Calculated properties

Compound & Space group & Case & Theory & Remark & Result \\
\hline
Au3GeBi2 & I4/mmm & - & r2SCAN meta-GGA & - & wavenumber of the lowest-lying optical phonon at the Brillouin zone centre (negative if imaginary) -35.20 cm^-1 \\
BaSn2O3 & Imma & - & HSE06+SOC & - & intrinsic carrier density at 600 K 2.6e+14 cm⁻³; intrinsic carrier density at 900 K 3.1e+16 cm⁻³ \\
Ti4CuSi4 & C2/m & - & r2SCAN meta-GGA & - & cell volume per atom 14.5 Å^3/atom \\
Cs2SnTe4 & Pnma & - & r²SCAN+rVV10 shifted to the HSE06 gap & - & theoretical absorption onset relative to the band gap 0.06 eV; direct optical absorption onset E_onset at 10 μm⁻¹ 1.69 eV; α_direct at λ = 589 nm 28 per μm; η_max of an ideal 0.5 μm thick solar cell (direct transitions only) 30.8 % \\
MgAl2VO6 & P1 & calculated at 300 K & r²SCAN+U & - & third-order anharmonic force in classically sampled thermal configurations as a percent of the harmonic force 13; percentage contribution of four-phonon processes to the scattering of heat-carrying phonons 5; tunnelling contribution as a percentage of thermal conductivity 4 \\
SrAgZn & P-6m2 & - & r2SCAN meta-GGA & - & strontium 4d density of states at the Fermi energy per eV per strontium atom 0.74; silver 4d density of states at the Fermi energy per eV per silver atom 0.034; zinc 3d density of states at the Fermi energy per eV per zinc atom 0.004 \\
Mg5Ag4 & I4/mmm & - & r2SCAN meta-GGA & - & ρλ figure of merit along the worst transport axis 11.8 ×10⁻¹⁶ Ω m² \\
Co6HfGe4 & P-6m2 & - & r2SCAN meta-GGA & - & enthalpy of formation -0.17 eV/atom \\
HfZr5N3 & Cmmm & - & r2SCAN meta-GGA & - & Drude plasma energy ħΩ_p 3.79 eV; square root of the mean-square Fermi velocity 4.58 ×10⁵ m/s; ρ·λ 16.1 ×10⁻¹⁶ Ω m²; minimum plasma frequency 2.90 eV; maximum plasma frequency 5.06 eV; ρλ product along the best axis 9.02 ×10⁻¹⁶ Ω m² \\
a-Zr22.5Pb14.3Ba1.9O61.2 & - & - & r2SCAN meta-GGA & a learned potential made the glass & ε_s 23.255 \\
RbB3S5 & P1 & - & MACE-MPA-0 (machine-learned potential) & without LO-TO splitting & highest phonon wavenumber at q = 0 (without LO–TO splitting) 856 cm^-1 \\
CaCu2O3 & C2/c & - & r²SCANh & - & theoretical electronic band gap 2.39 eV \\